Simulation summary

Crystal & Symmetry & Theory & Result \\
\hline
Ag3Hf3S8 & R-3m & r²SCAN & states at the Fermi level per eV per atom of its element (Ag 4d) 0.42; states at the Fermi level per eV per atom of its element (Hf 5d) 0.12; states at the Fermi level per eV per atom of its element (S 3p) 0.45 \\
Ca2Rh4PtSb3 & P-4m2 & r²SCAN & states at the Fermi level per eV per atom of its element (Ca 3d) 0.39; states at the Fermi level per eV per atom of its element (Rh 4d) 0.84; states at the Fermi level per eV per atom of its element (Pt 5d) 1.16; states at the Fermi level per eV per atom of its element (Sb 5s) 0.044; states at the Fermi level per eV per atom of its element (Sb 5p) 0.51 \\
Pt2Ag6Au & C2/m & r²SCAN & states at the Fermi level per eV per atom of its element (Pt 5d) 0.31; states at the Fermi level per eV per atom of its element (Ag 4d) 0.047; states at the Fermi level per eV per atom of its element (Au 5d) 0.10 \\
DyRh3B2 & P6/mmm & r²SCAN & states at the Fermi level per eV per atom of its element (Dy 5d) 0.29; states at the Fermi level per eV per atom of its element (Rh 4d) 0.39; states at the Fermi level per eV per atom of its element (B 2p) 0.22 \\
WFe3 & Immm & r²SCAN & states at the Fermi level per eV per atom of its element (W 5d) 0.64; states at the Fermi level per eV per atom of its element (Fe 3d) 0.36 \\
Hf2Cu3Ga4 & Cmce & r²SCAN & states at the Fermi level per eV per atom of its element (Hf 5d) 0.65; states at the Fermi level per eV per atom of its element (Cu 3d) 0.097; states at the Fermi level per eV per atom of its element (Ga 4s) 0.022; states at the Fermi level per eV per atom of its element (Ga 4p) 0.21 \\
Ag7Zn & Fm-3m & r²SCAN & states at the Fermi level per eV per atom of its element (Ag 4d) 0.044; states at the Fermi level per eV per atom of its element (Zn 3d) 0.004 \\
Sc10Ga3Te3 & P-62m & r²SCAN & states at the Fermi level per eV per atom of its element (Sc 3d) 0.80; states at the Fermi level per eV per atom of its element (Ga 4s) 0.004; states at the Fermi level per eV per atom of its element (Ga 4p) 0.11; states at the Fermi level per eV per atom of its element (Te 5s) 0.005; states at the Fermi level per eV per atom of its element (Te 5p) 0.036 \\
Ti10RhSb5 & I422 & r²SCAN & states at the Fermi level per eV per atom of its element (Ti 3d) 0.97; states at the Fermi level per eV per atom of its element (Rh 4d) 0.63; states at the Fermi level per eV per atom of its element (Sb 5s) 0.007; states at the Fermi level per eV per atom of its element (Sb 5p) 0.055 \\
SmAsSe & P4/nmm & r²SCAN & states at the Fermi level per eV per atom of its element (Sm 5d) 0.041; states at the Fermi level per eV per atom of its element (As 4s) 0.020; states at the Fermi level per eV per atom of its element (As 4p) 0.17; states at the Fermi level per eV per atom of its element (Se 4p) 0.17 \\
SrPt2As2 & P4/nmm & r²SCAN & states at the Fermi level per eV per atom of its element (Sr 4d) 0.41; states at the Fermi level per eV per atom of its element (Pt 5d) 0.54; states at the Fermi level per eV per atom of its element (As 4s) 0.083; states at the Fermi level per eV per atom of its element (As 4p) 0.57 \\
Tb3Ir4Ge13 & Pm-3n & r²SCAN & states at the Fermi level per eV per atom of its element (Tb 5d) 0.34; states at the Fermi level per eV per atom of its element (Ir 5d) 0.24; states at the Fermi level per eV per atom of its element (Ge 4s) 0.048; states at the Fermi level per eV per atom of its element (Ge 4p) 0.29 \\
Eu2F5 & C2/c & r²SCAN & states at the Fermi level per eV per atom of its element (Eu 5d) 0.018; states at the Fermi level per eV per atom of its element (Eu 4f) 5.16; states at the Fermi level per eV per atom of its element (F 2p) 0.038 \\
Ba3Fe2InO9 & P-3m1 & r2SCAN+U & states at the Fermi level per eV per atom of its element (Ba 5d) 0.005; states at the Fermi level per eV per atom of its element (Fe 3d) 0.14; states at the Fermi level per eV per atom of its element (In 5s) 0.011; states at the Fermi level per eV per atom of its element (In 5p) 0.021; states at the Fermi level per eV per atom of its element (O 2p) 0.26 \\
Hf5Zr2N2 & C2/m & r²SCAN & states at the Fermi level per eV per atom of its element (Hf 5d) 0.89; states at the Fermi level per eV per atom of its element (Zr 4d) 1.04; states at the Fermi level per eV per atom of its element (N 2p) 0.099 \\
ScZrNiCu & Amm2 & r²SCAN & states at the Fermi level per eV per atom of its element (Sc 3d) 0.81; states at the Fermi level per eV per atom of its element (Zr 4d) 1.10; states at the Fermi level per eV per atom of its element (Ni 3d) 0.26; states at the Fermi level per eV per atom of its element (Cu 3d) 0.066 \\